Simulation summary

## tetragonal CuGa3P2Se2 (P-4m2)
DFT-r2SCAN results
cell volume V (8 atoms): 168.1 Å³

## hexagonal La2PtCuGe2 (P-6m2)
PET-OMat-S (machine-learned potential) results
cell volume V: 136.4 Å³
number of atoms in the cell: 6